Computed values

At the revPBE+D3 level, half-Heusler MnNiSb (remark: D3 may have made this false) shows a net magnetic moment of 4.00 μB per formula unit.
According to PBE, KBCl4 in I-42m has a total magnetic moment of 0.00 μB/formula unit.
At the r2SCAN+rVV10 level, CsSc<sub>13</sub>In<sub>12</sub>Hf<sub>5</sub>Se<sub>36</sub> in P2/m, #10 shows a net magnetic moment of 0.00 μB/formula unit.
At the SCAN level, NbNi<sub>3</sub> in Pm-3m, #221 (remark: another spin order may be lower) shows a net moment per formula unit of 0.95 μB.
At the HSE06 level, VTe in Cmcm shows a total spin moment of 0.00 μB/formula unit.
According to PBE+U, MnZn3P2O9 in C2/m has a magnetic moment of 0.00 μB per formula unit.
According to r2SCAN, KNaGdNbO<sub>5</sub> in P4/nmm, #129 (remark: the magnetic order is undecided) has a net moment per formula unit of 7.00 μB.
According to PBE+U, LiVP<sub>2</sub>O<sub>7</sub> (lithium vanadium diphosphate) in P2<sub>1</sub>, #4 has a total spin moment per formula unit of 2.00 μB.
At the r2SCAN+rVV10 level, LiMg<sub>4</sub>Cd<sub>2</sub>AlTe<sub>8</sub> in I-4m2, #119 shows a total magnetic moment of 0.00 μB/formula unit.
At the r2SCAN level, U<sub>2</sub>ReOs in Pmm2, #25 (remark: the magnetic order is undecided) shows a total magnetization of 1.06 μB per formula unit.
At the r2SCAN level, Ba<sub>5</sub>In<sub>5</sub>Pb in P-6m2, #187 shows a total magnetization of 0.00 μB per formula unit.
At the r2SCAN+rVV10 level, Ni<sub>3</sub>Ga<sub>5</sub>GeSe<sub>12</sub> in Cm, #8 (remark: the magnetic order is undecided) shows a net moment of 1.00 μB/formula unit.
At the r2SCAN level, Nb<sub>2</sub>O<sub>5</sub> (diniobium pentoxide) in P4<sub>1</sub>2<sub>1</sub>2, #92 shows a total magnetization of 0.00 μB per formula unit.
According to r2SCAN, Ag<sub>6</sub>Sn<sub>6</sub>WSb<sub>3</sub>Te<sub>16</sub> in R-3m, #166 (remark: the magnetic order is undecided) has a magnetic moment of 2.09 μB/formula unit.
According to r2SCAN, MgMn<sub>3</sub>Ni<sub>4</sub>Sb<sub>4</sub> in P-43m, #215 has a magnetic moment of 11.90 μB per formula unit.
According to rev-vdW-DF2, K<sub>3</sub>GdF<sub>6</sub> in P2<sub>1</sub>/c, #14 has a total spin moment per formula unit of 7.0 μB.